strained cells' stresses (r2SCAN+rVV10) predicts that monoclinic BaSe2 (C2/c, No. 15) (temperature: 600, bands: hse06, carriers: electrons, doping: 19) has a longitudinal modulus used as AMSET input of 51 GPa.
strained cells' stresses (r2SCAN+rVV10) predicts that TlSe-type TlInS2 (temperature: 300, bands: hse06, carriers: electrons, doping: 19) has a longitudinal modulus used as AMSET input of 57 GPa.